[r²SCAN+rVV10] C12H8CuN4O2 (space group P-1): conduction-band density-of-states effective mass = 9.2 m_0, conduction-band effective DOS at 300 K = 7e+20 per cm³, CB1–CB2 separation within the CBM spin channel = 0.00 eV, energy separation to the opposite-spin conduction band minimum = 0.33 eV, mh* = 17 m_0, mh* (DOS) = 7.8 m_0